At the r²SCAN level, the Y-Zn-Al compound Y₈ZnAl₂ [C2/m, #12] shows an elastic constant (C11) of 59.3 GPa, an elastic constant (C12) of 38.3 GPa, an elastic constant (C13) of 31.1 GPa, an elastic constant (C22) of 92.4 GPa, an elastic constant (C23) of 36.3 GPa and an elastic constant (C33) of 76.2 GPa.
At the r2SCAN+rVV10 level, La₆SbAs₃Se₂ [C2/m, #12] shows a nearest neighbours (La–As) of 3.03 Å, a nearest neighbours (La–Se) of 3.13 Å and a nearest neighbours (La–Sb) of 3.18 Å.
According to r²SCAN, Ta₅Si₃N [P6₃/mcm, #193] has a mean Bader basin volume (Ta) of 13.7 Å³, a mean Bader basin volume (Si) of 16.9 Å³ and a mean Bader basin volume (N) of 9.7 Å³.
At the r²SCAN level, the Nb-W-Ir-Pt compound NbWIrPt [Pmmm, #47] shows an interband ε2 (0.5 eV) of 33, an interband ε2 (0.75 eV) of 27, an interband ε2 (1 eV) of 23, an interband ε2 (1.25 eV) of 23, an interband ε2 (1.5 eV) of 28 and an interband ε2 (2 eV) of 34.
According to r2SCAN+rVV10, C₁₂H₂₂N₄O₁₀ [P1̄, #2] has an electron density of states mass of 10 m_e, an effective density of conduction states at 300 K of 8.1e+20 per cm³, a distance to the next conduction band of 0.17 eV, a hole mass of 4.7 m_e, a hole density of states mass of 9.1 m_e and an effective density of valence states at 300 K of 6.9e+20 per cm³.
At the r2SCAN with HSE06 band edges level, a Cl dopant on an O site in La₂Si₂O₇ [C2/m, #12] (Wyckoff site 8j, x = 0.23, y = 0.14, z = 0.23, optimal growth conditions for forming the defect) shows a formation energy with Fermi level in mid gap of 1.87 eV.
According to r2SCAN with HSE06 band edges, a missing Zr atom in scheelite-type ZrGeO₄ (remark: further charges may be stable) has a zero phonon line (electron capture at charge 0) of 3.49 eV and a relaxation energy (electron capture at charge 0) of 3.14 eV.
According to r²SCAN, the Hf-Rh-Ir compound HfRhIr [P6₃/mmc, #194] has an absorption of a small sphere in water (400 to 700 nm) of 9.3 μm²/μm³ and an absorption of a small sphere in water (700 to 1350 nm) of 5.6 μm²/μm³.
At the r2SCAN+rVV10 level, K2TcBr4Cl2 [C2/m] shows an energy above hull of 2 meV/atom, a cohesive energy of 3.31 eV/atom and a density of 3.66 g/cm³.
According to r²SCAN, Ca5LaAu6 [Cmmm] has a volume of 24.0 Å³/atom.
At the r2SCAN+rVV10 level, bismuth ruthenium oxide (BiRuO₅) [P1, #1] shows a nearest neighbours (Ru–O) of 1.75 Å and a nearest neighbours (Bi–O) of 2.11 Å.
According to r2SCAN with spin–orbit coupling, the Fe-Rh-Cu compound Fe₂RhCu [I4/mmm, #139] has a magnetic anisotropy constant of 2.60 MJ/m³, a magnetic anisotropy energy of 0.41 meV per magnetic atom, a magnetic anisotropy field of 4.1 T, a magnetic hardness parameter of 1.13, a bound on the energy product of 505 kJ/m³ and a spin magnetisation of 1.59 T.
At the GGA-PBEsol level, zirconium cobalt silicide (ZrCoSi₂) [R3̄m, #166] (remark: without LO-TO splitting) shows a highest zone-center phonon frequency of 404 cm-1.
At the r2SCAN+rVV10 level, In₃AsS₃ [Cm, #8] shows a shear modulus of 15 GPa and a Young's modulus of 39 GPa.
According to DD-RSH-CAM, a missing O atom in calcium niobium oxide (Ca₄Nb₂O₉) [P2₁/c, #14] (Wyck. 4e, frac. coords [0.15, 0.67, 0.6]) (remark: further charges may be stable; By its imaginary polar vibration the perfect crystal would distort at 0 K, and these numbers are for the undistorted form) has a transition level above valence band (+2/+1) of 4.74 eV and a transition level below conduction band (+2/+1) of 1.12 eV.
According to r²SCAN, zirconium zinc carbide (Zr₄ZnC₂) [Cmcm, #63] has an interband ε2 (3 eV) of 12 and an interband ε2 (5 eV) of 9.1.
At the TM level, TlSe-type InGaTe₂ [I4/mcm, #140] (+3% [100] uniaxial strain, lateral dimensions fixed) shows an energy relative to the unstrained cell of 2.473 meV/atom and a uniaxial stress, positive in tension of 0.990 GPa.
According to r²SCAN, the Ba-Ag-Zn-Ga compound Ba₂Ag₄Zn₃Ga [P4̄m2, #115] has an absorption of a small sphere in water (400 to 700 nm) of 23 μm²/μm³ and an absorption of a small sphere in water (700 to 1350 nm) of 4.0 μm²/μm³.
According to r²SCAN, the Nb-Cu-Ga-Al compound NbCuGaAl [Pmmm, #47] has a resistivity times mean free path along worst axis of 18.6 ×10⁻¹⁶ Ω m².
According to r²SCAN, Cd₃S₂Te(0 1 0) surface [Fdd2, #43] (12.8 Å thin film) has a surface ionization energy of 5.95 eV.
At the HSE06 level, C₁₃H₂₂N₂O [P1̄, #2] shows a calculated least direct gap of 6.10 eV and a calculated band gap with spin-orbit coupling of 6.06 eV.
According to r²SCAN, recoil-free γ-ray resonance absorption by gadolinium-155 in antiperovskite Gd₃AlC has an isomer shift against a source in SmPd3 (Gd) of 0.33 mm/s, a quadrupole coupling (Gd) of -19.02 mm/s, a field gradient Vzz (Gd) of -43.2 ×10²¹ V/m² and a field gradient's asymmetry (Gd) of 0.01.
According to r²SCAN, the Na-Pt-Pb compound NaPtPb₂ [Cmcm, #63] has a unscreened plasma energy of free electrons of 4.40 eV, a least unscreened plasma energy over polarisations of 4.16 eV, a lowest plasmon of 12.10 eV, a plasmonic quality −ε1/ε2 at 633 nm of 0.34, a sunlight absorbed by an opaque piece of 40 % and a daylight through a 10 nm film of 32 %.
According to r2SCAN+rVV10, W₂Te₃Se [Pm, #6] has an elastic constant (C46) of -5.1 GPa.